Computed values

When orthorhombic Sb3AsS6 (Pmc2_1, no. 26) is calculated with HSE06 + spin-orbit coupling, the undoped Seebeck coefficient (a, 900 K) is -577 μV/K and the undoped Seebeck coefficient (b, 900 K) is -172 μV/K. When tetragonal Ca4Sb2Te (I-42d, no. 122) is calculated with r2SCAN + spin-orbit coupling, the undoped Seebeck coefficient (a, 900 K) is 524 μV/K and the undoped Seebeck coefficient (c, 900 K) is 384 μV/K. We ran r2SCAN + spin-orbit coupling on Cu2HgSnTe2Se2 (C2) (remark: The undoped crystal's own electrons and holes change the coefficient by 10 μV/K or more up to 10¹⁹ per cm³ at 300 K, up to 10²⁰ at 600 K and up to 10²⁰ at 900 K, and the second set's often at heavier doping and lower temperature too. Those values, of which some even have their sign reversed, hang on the overlap, and on giving electrons and holes the same relaxation time. r2SCAN can close a real gap. HSE06 gives these bands a gap of 0.27 eV) and found that its undoped Seebeck coefficient (best conducting, 300 K) is -74 μV/K, its undoped Seebeck coefficient (best conducting, 600 K) is -90 μV/K, its undoped Seebeck coefficient (best conducting, 900 K) is -82 μV/K, its undoped Seebeck coefficient (second, 300 K) is -85 μV/K, its undoped Seebeck coefficient (second, 600 K) is -72 μV/K and its undoped Seebeck coefficient (second, 900 K) is -63 μV/K. When trechmannite AgAsS2 is calculated with r2SCAN + spin-orbit coupling, the undoped Seebeck coefficient (900 K) is -30 μV/K. When LuBi2O4I (P4/mmm) is calculated with r2SCAN + spin-orbit coupling, the undoped Seebeck coefficient (900 K) is -354 μV/K. When tetragonal ordered AlSb0.5As0.5 (P-4m2, no. 115) is calculated with r2SCAN + spin-orbit coupling (remark: The undoped crystal's own electrons and holes change the coefficient by 10 μV/K or more up to 10¹⁸ per cm³ at 900 K, and the second set's often at heavier doping and lower temperature too. Those values hang on the gap, and on giving electrons and holes the same relaxation time. r2SCAN usually makes a gap too narrow. HSE06 gives these bands a gap of 1.14 eV), the undoped Seebeck coefficient (600 K) is -243 μV/K and the undoped Seebeck coefficient (900 K) is -152 μV/K. We ran r2SCAN + spin-orbit coupling on orthorhombic Sr2MgCrN4 (Pmmn, no. 59) (remark: The undoped crystal's own electrons and holes change the coefficient by 10 μV/K or more up to 10¹⁸ per cm³ at 900 K, and the second set's often at heavier doping and lower temperature too. Those values hang on the gap, and on giving electrons and holes the same relaxation time. r2SCAN usually makes a gap too narrow. HSE06 gives these bands a gap of 1.97 eV) and found that its undoped Seebeck coefficient (600 K) is -298 μV/K and its undoped Seebeck coefficient (900 K) is -206 μV/K. When tetragonal ordered BeGe0.5Si0.5As2 (I-4, no. 82) is calculated with r2SCAN + spin-orbit coupling (remark: The undoped crystal's own electrons and holes change the coefficient by 10 μV/K or more up to 10¹⁸ per cm³ at 900 K, and the second set's often at heavier doping and lower temperature too. Those values hang on the gap, and on giving electrons and holes the same relaxation time. r2SCAN usually makes a gap too narrow. HSE06 gives these bands a gap of 1.15 eV), the undoped Seebeck coefficient (a, 600 K) is -11 μV/K, the undoped Seebeck coefficient (a, 900 K) is 34 μV/K, the undoped Seebeck coefficient (c, 600 K) is 133 μV/K and the undoped Seebeck coefficient (c, 900 K) is 153 μV/K. We ran HSE06 + spin-orbit coupling on monoclinic Ba2SrAl2As4 (C2/m, no. 12) and found that its undoped Seebeck coefficient (600 K) is -242 μV/K and its undoped Seebeck coefficient (900 K) is -189 μV/K. We ran r2SCAN + spin-orbit coupling on monoclinic ordered WSe0.5S1.5 (Pm, no. 6) (remark: The undoped crystal's own electrons and holes change the coefficient by 10 μV/K or more up to 10¹⁸ per cm³ at 900 K, and the second set's often at heavier doping and lower temperature too. Those values hang on the gap, and on giving electrons and holes the same relaxation time. r2SCAN usually makes a gap too narrow. HSE06 gives these bands a gap of 1.39 eV) and found that its undoped Seebeck coefficient (best conducting, 600 K) is -115 μV/K, its undoped Seebeck coefficient (best conducting, 900 K) is -89 μV/K, its undoped Seebeck coefficient (second, 600 K) is -105 μV/K, its undoped Seebeck coefficient (second, 900 K) is -81 μV/K, its undoped Seebeck coefficient (third, 600 K) is -81 μV/K and its undoped Seebeck coefficient (third, 900 K) is -5 μV/K. When tetragonal Ba4SrAu2O8 (I4/mmm, no. 139) is calculated with r2SCAN + spin-orbit coupling, the undoped Seebeck coefficient (900 K) is -589 μV/K. We ran HSE06 + spin-orbit coupling on Y3Pd2Si3 (Cmcm) and found that its undoped Seebeck coefficient (a, 600 K) is 13 μV/K, its undoped Seebeck coefficient (a, 900 K) is 22 μV/K, its undoped Seebeck coefficient (b, 300 K) is -1 μV/K, its undoped Seebeck coefficient (b, 600 K) is 1 μV/K and its undoped Seebeck coefficient (b, 900 K) is 4 μV/K. When trigonal Li3DySb2 (P-3m1, no. 164) is calculated with r2SCAN + spin-orbit coupling (remark: The undoped crystal's own electrons and holes change the coefficient by 10 μV/K or more up to 10¹⁹ per cm³ at 300 K, up to 10²⁰ at 600 K and up to 10²⁰ at 900 K, and the second set's often at heavier doping and lower temperature too. Those values, of which some even have their sign reversed, hang on the overlap, and on giving electrons and holes the same relaxation time. r2SCAN can close a real gap. In the DFT code and without spin-orbit coupling, HSE06 gives these bands a gap of 0.12 eV), the undoped Seebeck coefficient (300 K) is -37 μV/K, the undoped Seebeck coefficient (600 K) is -34 μV/K and the undoped Seebeck coefficient (900 K) is -31 μV/K. We ran r2SCAN + spin-orbit coupling on orthorhombic Hg2CdS3 (Cmc2_1, no. 36) (remark: The undoped crystal's own electrons and holes change the coefficient by 10 μV/K or more up to 10¹⁸ per cm³ at 600 K and up to 10¹⁹ at 900 K, and the second set's often at heavier doping and lower temperature too. Those values, of which some even have their sign reversed, hang on the gap, and on giving electrons and holes the same relaxation time. r2SCAN usually makes a gap too narrow. HSE06 gives these bands a gap of 1.02 eV) and found that its undoped Seebeck coefficient (c, 300 K) is -643 μV/K, its undoped Seebeck coefficient (c, 600 K) is -308 μV/K and its undoped Seebeck coefficient (c, 900 K) is -202 μV/K. When orthorhombic tungsten trioxide (Pbcm, no. 57) is calculated with r2SCAN + spin-orbit coupling, the undoped Seebeck coefficient (a, 900 K) is 1130 μV/K, the undoped Seebeck coefficient (b, 900 K) is -693 μV/K and the undoped Seebeck coefficient (c, 900 K) is -730 μV/K. When hexagonal CsMo3Se3 (P6_3/m, no. 176) is calculated with HSE06 + spin-orbit coupling, the undoped Seebeck coefficient (300 K) is -1 μV/K, the undoped Seebeck coefficient (600 K) is -3 μV/K and the undoped Seebeck coefficient (900 K) is -4 μV/K. We ran HSE06 + spin-orbit coupling on monoclinic K2Cu2ThS4 (C2/m, no. 12) and found that its undoped Seebeck coefficient (900 K) is -204 μV/K. When rhombohedral LaMg3Bi3 (R-3, no. 148) is calculated with HSE06 + spin-orbit coupling, the undoped Seebeck coefficient (a, 300 K) is -206 μV/K, the undoped Seebeck coefficient (a, 600 K) is -63 μV/K, the undoped Seebeck coefficient (a, 900 K) is -26 μV/K, the undoped Seebeck coefficient (c, 300 K) is 824 μV/K, the undoped Seebeck coefficient (c, 600 K) is 448 μV/K and the undoped Seebeck coefficient (c, 900 K) is 324 μV/K.